DFT results

* AlHg2CuSe4 [I-4, #82]: PET-MAD-S 1.6 (machine-learned potential) softest optical mode frequency at q = 0 (negative if unstable) 26.04 cm^-1, mean phonon thermal conductivity κ_ph at a temperature of 300 K 0.682 W/(m·K), κ_L perpendicular to c at 300 K 0.698 W/(m·K), κ_L,c(300 K) 0.651 W/(m·K), directionally averaged lattice thermal conductivity at 300 K without isotope scattering 0.683 W/(m·K)
* HfAgBaNaSe4 [I-4, #82]: GGA-PBEsol softest optical mode frequency at q = 0 (negative if unstable) 24.41 cm^-1
* NaScBi2O6 [R3]: r2SCAN+D3(BJ)-ATM softest optical mode frequency at q = 0 (negative if unstable) 113.8 cm^-1
* TaMoSe4 [P-6m2, #187]: r2SCAN+D3(BJ) softest optical mode frequency at q = 0 (negative if unstable) 21.50 cm^-1
* ordered GaP0.8Sb0.2 [I-4m2, #119]: GGA-PBEsol softest optical mode frequency at q = 0 (negative if unstable) 51.60 cm^-1
* TaAlPb2O6 [Fm-3m, #225]: GGA-PBEsol softest optical mode frequency at q = 0 (negative if unstable) 23.22 cm^-1, average high-frequency dielectric constant 6.582, mean long-wavelength refractive index 2.566, double refraction (n_e − n_o) 0.000
* Zn2Mg2STe3 [Pmm2, #25]: HSE softest optical mode frequency at q = 0 (negative if unstable) 48.78 cm^-1
* CH6BF4N3 [R3m], at 3 GPa: PBEsol+D3(BJ) softest optical mode frequency at q = 0 (negative if unstable) 78.56 cm^-1
* PdTa [P4/nmm, #129], -0.8% strain applied along the [100] axis: r²SCAN softest optical mode frequency at q = 0 (negative if unstable) 132.3 cm^-1
* ordered Ge0.125Si0.875 [P3m1, #156]: GGA-PBEsol softest optical mode frequency at q = 0 (negative if unstable) 70.96 cm^-1, mean phonon thermal conductivity κ_ph at a temperature of 300 K 56.82 W/(m·K), κ_L perpendicular to c at 300 K 67.74 W/(m·K), κ_L,c(300 K) 34.98 W/(m·K), directionally averaged lattice thermal conductivity at 300 K without isotope scattering 62.17 W/(m·K)
* SrMg2H6 [P-31m], -1.5% biaxial strain in the (11-20) plane: HISS softest optical mode frequency at q = 0 (negative if unstable) 107.6 cm^-1
* ZrGaAl2 [I4/mmm], at 10 GPa: GGA-PBEsol softest optical mode frequency at q = 0 (negative if unstable) 91.17 cm^-1
* Zn2Be2CdSe5 [R3m, #160]: r²SCAN softest optical mode frequency at q = 0 (negative if unstable) 34.21 cm^-1
* ZrCo3B [Pm-3m], on the lattice of ZrRh3B: r²SCAN softest optical mode frequency at q = 0 (negative if unstable) 109.3 cm^-1
* GaPt5As [P4/mmm, #123]: PET-OMat-S (machine-learned potential) softest optical mode frequency at q = 0 (negative if unstable) 57.53 cm^-1
* ZnRhMg [Amm2, #38], +3% biaxial strain parallel to (100), zero out-of-plane strain: r²SCAN softest optical mode frequency at q = 0 (negative if unstable) 72.40 cm^-1